Calculated properties

## NiCe2N2 [I4/mmm]
HSE06 results
sizes of the largest moments within atomic spheres (Ce): 0.84 μB